Computed values

Calculations on LiN7P4 [Pmn2_1] with r²SCAN yield an average QTAIM charge of Li of 0.91 e, an average QTAIM charge of P of 3.63 e and an average QTAIM charge of N of -2.21 e.
Calculations on NbNi10Y [Pmmm] with r²SCAN yield an average QTAIM charge of Y of 1.73 e, an average QTAIM charge of Nb of 1.41 e and an average QTAIM charge of Ni of -0.31 e.
With r²SCAN, we obtain for Fr2In3 [I4/mmm] an average QTAIM charge of Fr of 0.65 e and an average QTAIM charge of In of -0.43 e.
Calculations on Br9In7 [Pa-3] with r2SCAN+rVV10 yield an average QTAIM charge of In of 0.83 e and an average QTAIM charge of Br of -0.65 e.
With r²SCAN, we obtain for Cu4P2Sr [R-3m] an average QTAIM charge of Sr of 1.39 e, an average QTAIM charge of Cu of 0.16 e and an average QTAIM charge of P of -1.02 e.
With r²SCAN, we obtain for CrHO2Sr [P4/mmm] an average QTAIM charge of Sr of 1.58 e, an average QTAIM charge of Cr of 1.67 e, an average QTAIM charge of O of -1.35 e and an average QTAIM charge of H of -0.54 e.
With r2SCAN+rVV10, we obtain for C16H15NOS [Cc] an average QTAIM charge of C of 0.09 e, an average QTAIM charge of H of 0.05 e, an average QTAIM charge of O of -1.25 e, an average QTAIM charge of N of -1.26 e and an average QTAIM charge of S of 0.26 e.
Calculations on In3Mg3Rh2Zn [P-62m] with r²SCAN yield an average QTAIM charge of Mg of 1.57 e, an average QTAIM charge of Rh of -1.66 e, an average QTAIM charge of Zn of -0.58 e and an average QTAIM charge of In of -0.28 e.
With r²SCAN, we obtain for As3NiRh4Y2 [P-4m2] an average QTAIM charge of Y of 1.79 e, an average QTAIM charge of Ni of -0.02 e, an average QTAIM charge of Rh of -0.63 e and an average QTAIM charge of As of -0.35 e.
Calculations on Cl9Cs3NaPu2 [P-3m1] with r2SCAN+U yield an average QTAIM charge of Cs of 0.90 e, an average QTAIM charge of Na of 0.88 e, an average QTAIM charge of Pu of 1.82 e and an average QTAIM charge of Cl of -0.80 e.
Calculations on La3Zn3In2 [Cmcm] with r²SCAN yield an average QTAIM charge of La of 1.29 e, an average QTAIM charge of Zn of -0.73 e and an average QTAIM charge of In of -0.84 e.
With r²SCAN, we obtain for MgYZn2 [P6_3/mmc] an average QTAIM charge of Y of 1.49 e, an average QTAIM charge of Mg of 1.41 e and an average QTAIM charge of Zn of -1.45 e.
With r²SCAN, we obtain for Nb2MoRu [P4/mmm] an average QTAIM charge of Nb of 0.89 e, an average QTAIM charge of Mo of -0.58 e and an average QTAIM charge of Ru of -1.20 e.
With r²SCAN, we obtain for ZrTiSi2 [P21/m] an average QTAIM charge of Zr of 1.34 e, an average QTAIM charge of Ti of 1.25 e and an average QTAIM charge of Si of -1.30 e.
Calculations on C3H9Cl3GaSb [Pnma] with r2SCAN+rVV10 yield an average QTAIM charge of Ga of 1.37 e, an average QTAIM charge of Sb of 1.22 e, an average QTAIM charge of C of -0.46 e, an average QTAIM charge of H of 0.07 e and an average QTAIM charge of Cl of -0.63 e.
With r²SCAN, we obtain for Pt2Si2Y [I4/mmm] an average QTAIM charge of Y of 1.80 e, an average QTAIM charge of Pt of -1.37 e and an average QTAIM charge of Si of 0.47 e.
Calculations on famatinite Cu3S4Sb with r²SCAN yield an average QTAIM charge of Cu of 0.56 e, an average QTAIM charge of Sb of 1.43 e and an average QTAIM charge of S of -0.78 e.
Calculations on Br2O6Sr [Cc] with r²SCAN yield an average QTAIM charge of Sr of 1.72 e, an average QTAIM charge of Br of 2.16 e and an average QTAIM charge of O of -1.01 e.
Calculations on Mn6Sn6Tm [P6/mmm] with r²SCAN yield an average QTAIM charge of Tm of 1.51 e, an average QTAIM charge of Mn of 0.26 e and an average QTAIM charge of Sn of -0.51 e.
Calculations on Gd2Ir2Be [Immm] with r²SCAN yield an average QTAIM charge of Gd of 1.47 e, an average QTAIM charge of Ir of -2.21 e and an average QTAIM charge of Be of 1.47 e.
Calculations on Br2Cl4Rb2Th [I4/mmm] with r2SCAN+rVV10 yield an average QTAIM charge of Rb of 0.89 e, an average QTAIM charge of Th of 2.52 e, an average QTAIM charge of Br of -0.70 e and an average QTAIM charge of Cl of -0.73 e.
With r²SCAN, we obtain for O19Y2Zr8 [P-4m2] an average QTAIM charge of Y of 2.17 e, an average QTAIM charge of Zr of 2.71 e and an average QTAIM charge of O of -1.37 e.
Calculations on AuLa2Te [R-3m] with r2SCAN+rVV10 yield an average QTAIM charge of La of 1.57 e, an average QTAIM charge of Au of -1.80 e and an average QTAIM charge of Te of -1.35 e.
Calculations on Ni3O8Te [P2] with r2SCAN+U yield an average QTAIM charge of Ni of 1.52 e, an average QTAIM charge of Te of 3.43 e and an average QTAIM charge of O of -1.00 e.